DFT results

Compound; Space group; Case; Functional; Remark; Result
AgAlBa2Zn6; C2/m; -; r²SCAN; -; "shear modulus 18.1 GPa; E 48.2 GPa; Poisson ratio 0.33; crystal density 5.75 g/cm^3; bulk modulus (K) 47.8 GPa; universal anisotropy factor A_U 8.5"
B2Co5Ti3; P4/mbm; -; r²SCAN; -; "Fermi-level DOS projected onto Ti 3d orbitals (per eV per Ti atom) 0.58; Fermi-level DOS projected onto Co 3d orbitals (per eV per Co atom) 0.28; Fermi-level DOS projected onto B 2p orbitals (per eV per B atom) 0.14"
Cu3Mg2Sc; P4/mmm; -; PBEsol; -; minimum optical phonon frequency ω_min at the Γ point (imaginary modes negative) 100.0 cm⁻¹
CaGe3; I4/mmm; -; r²SCAN; -; "rms atomic displacement of calcium per Cartesian direction at 0 K 0.055 Å; rms atomic displacement of germanium per Cartesian direction at 0 K 0.048 Å"
La4SbTe3; I4/mmm; -; r2SCAN+rVV10; -; "La 5d orbital occupancy per atom 2.2; La 4f orbital occupancy per atom 0.2; occupied La 4f band centre relative to E_F -1.99 eV; Sb 5s orbital occupancy per atom 1.5; occupied Sb 5s band centre relative to E_F -9.39 eV; Sb 5p orbital occupancy per atom 3.7"
Ta2MoN3; R32; -; PBEsol; without LO-TO splitting; top zone-centre optical mode 576 cm⁻¹
CaCe2Rb3S6; C2/m; -; HSE06; -; theoretical E_g (direct) 0.32 eV
AsBa4BiO; I4mm; -; r2SCAN+rVV10 shifted to the HSE06 gap; -; "long-wavelength limit of the optical refractive index n_∞ 2.86; high-frequency dielectric constant ε_∞ 8.16; RI at 589 nm 3.47; double refraction at long wavelengths 0.048; refractive-index anisotropy at 589 nm 0.402; direct optical absorption onset E_onset at 1 μm⁻¹ 1.15 eV"
ludwigite-type B2HfNi5O10; -; -; r2SCAN+U; -; "crystal density 6.10 g/cm^3; E_compound − E_competing phases 79 meV atom⁻¹"
ScSnSe3; Cmc21; -; r2SCAN+rVV10; -; "Sc 3d orbital occupancy per atom 1.6; Sn 5s orbital occupancy per atom 1.5; occupied Sn 5s band centre relative to E_F -6.87 eV; Sn 5p orbital occupancy per atom 2.0; Se 4p orbital occupancy per atom 4.6; occupied Se 4p band centre relative to E_F -2.94 eV"
Fe3Ga12Ru; Amm2; -; HSE06; -; "max. Γ phonon freq. (computed cell) 347.9 cm⁻¹; excess enthalpy over a mechanical mixture of P42/mnm FeGa3 and P42/mnm RuGa3 3.672 meV atom⁻¹"
Se3Sr; P-421m; -; r2SCAN and r2SCAN+rVV10; signs depend on the cell's orientation; "Pockels tensor component r63 1.69 pm/V; Pockels tensor component r41 0.49 pm/V"
Ac4AuNaO8; Cmmm; -; r²SCAN; -; "hole mass along the a-axis 4.0 m0; c-axis hole effective mass 5.3 m0; hole mass along the b-axis 35 m0"
FeNiPt; C2; -; r²SCAN; -; density of states at the Fermi level 0.62 per eV per atom
Ba6Ru3O12Cl2; P-3m1; -; r²SCAN; -; maximum spin moment within an atomic sphere 1.37 Bohr magnetons
Ba2PdSn6; Amm2; spin-orbit: if heavy; the Boltzmann equation for a metal (on r2SCAN's electron-phonon coupling, with PBEsol's spin-orbit correction); -; "resistivity due to phonon scattering at 300 K, calculated with the r2SCAN functional and any correction for spin-orbit interaction 68.26 micro-ohm cm; phonon contribution to the resistivity at T = 300 K along the best-conducting axis 45.21 micro-ohm cm; maximum-to-minimum directional resistivity ratio 15.57; electron λ_mfp (300 K, r2SCAN, any SOC correction applied) 3.5 nm; Drude relaxation time at 300 K (r2SCAN, with any spin-orbit correction) 4.5 fs; electrical resistivity of a square nanowire 8 nm wide at 300 K (r2SCAN, with any SOC correction) 63.6 micro-ohm cm"
CaLiO; P4/mmm; -; r²SCAN; the magnetic order is undecided; net magnetization 0.3 μB/atom
AlIr3Zr2; P63/mmc; -; r²SCAN; -; "second-order elastic constant C11 409 GPa; second-order elastic constant C12 126 GPa; second-order elastic constant C13 137 GPa; second-order elastic constant C33 361 GPa; second-order elastic constant C44 39.8 GPa"
Cs2F12Ga3K; R-3m; -; r²SCAN; -; "Cs 5p orbital occupancy per atom 5.9; band center ε_5p − E_VBM of occupied Cs states -4.03 eV; K 3p orbital occupancy per atom 6.0; band center ε_3p − E_VBM of occupied K states -8.80 eV; Ga 4s orbital occupancy per atom 0.4; band center ε_4s − E_VBM of occupied Ga states -4.99 eV"
chalcopyrite zinc tin nitride; -; -; r²SCAN; -; "rms atomic displacement of zinc per Cartesian direction at 298 K 0.078 Å; rms atomic displacement of tin per Cartesian direction at 298 K 0.066 Å; rms atomic displacement of nitrogen per Cartesian direction at 298 K 0.073 Å"
AuPd8Ti2; C2/m; -; r²SCAN; -; "absorptive part of the interband relative permittivity at 0.5 eV 85; absorptive part of the interband relative permittivity at 0.75 eV 48; absorptive part of the interband relative permittivity at 1 eV 42; absorptive part of the interband relative permittivity at 1.25 eV 38; absorptive part of the interband relative permittivity at 1.5 eV 36; absorptive part of the interband relative permittivity at 2 eV 30"
disodium cyanamide; C2/m; (001) face, Na-terminated, with N beneath, from the bulk band edges; r²SCAN; -; surface ionization energy 3.4 eV
6H-Ba3O9Ru2Y; -; -; r²SCAN; -; "mean onsite force constant of the barium atoms 77 N/m; mean onsite force constant of the yttrium atoms 259 N/m; mean onsite force constant of the ruthenium atoms 562 N/m; mean onsite force constant of the oxygen atoms 169 N/m"
CuAuAs2Te2; Cc; -; r2SCAN+rVV10; -; net magnetization 0.0 μB/atom
AlFeHf2; P4/mmm; -; r2SCAN + spin-orbit coupling; -; "magnetocrystalline anisotropy coefficient 1.65 MJ/m³; magnetic anisotropy ΔE 0.71 meV per magnetic atom"
ilmenite-type lithium metaarsenate; -; -; HSE06; -; theoretical E_g (direct) 6.06 eV
cesium tetrabromoaluminate; Pnma; (001) face; r2SCAN+rVV10; "about 0.9 eV less on a face of like energy; the crystal distorts in a learned potential"; "surface electron affinity at the semilocal level 2.56 eV; surface ionisation energy I at the semilocal level 7.60 eV"
CuKMgS2; P2/c; at 3 GPa; PET-OMat-S+D3(BJ) (machine-learned potential); without LO-TO splitting; top zone-centre optical mode 432 cm⁻¹
PdRh2Ta; P4/mmm; -; r²SCAN; -; "mean atoms-in-molecules (AIM) charge on Ta 1.59 e; mean atoms-in-molecules (AIM) charge on Rh -0.54 e; mean atoms-in-molecules (AIM) charge on Pd -0.50 e"
ZrMoWO8; Cm; -; PBEsol; -; theoretical E_gap 2.8 eV
monoclinic scandium oxyfluoride; -; n-type carriers; r2SCAN + spin-orbit coupling; -; "S at carrier concentration 1e+18 cm⁻³ and T = 900 K -855 μV K⁻¹; S at carrier concentration 1e+19 cm⁻³ and T = 900 K -657 μV K⁻¹; S at carrier concentration 1e+20 cm⁻³ and T = 900 K -459 μV K⁻¹; S at carrier concentration 1e+21 cm⁻³ and T = 900 K -263 μV K⁻¹"
Pm-3m TmTl(100) on Fm-3m SrO(100); -; -; r2SCAN+rVV10 with HSE06 band edges; "this method failed a lab check: a barrier's change between two metals on one substrate; 4f levels left out"; "φ_Bn -0.212 eV; φ_Bp 4.99 eV"